DFT results

Task: estimate the r2SCAN, quasi-harmonic to first order, at constant pressure, with the electrons' part, if any result for Sc3TiO6 (Ia-3, no. 206).
Answer: heat capacity at constant pressure at 300 K by r2SCAN 193 J/(mol K)